With r2SCAN meta-GGA, we obtain for MgPdZn2Ga [Cmcm] a bulk modulus B of 97 GPa.
Calculations on Ba3CaFe2O9 [P-3m1] with PBEsol+DMFT yield a largest persistent d-electron local moment in the paramagnet of 2.904 μ_B and a max. instantaneous d moment of 3.167 μ_B.
With r2SCAN meta-GGA, we obtain for Pd3AgSb8 [R-3] a calculated Eg (with SOC) of 0.00 eV.
Calculations on Ti3Ru2Cu [P4/mmm] (+1.6% uniaxial strain along [001]) with PET-MAD-S 1.6 (machine-learned potential) yield a cell volume per atom of 15 Å³/atom.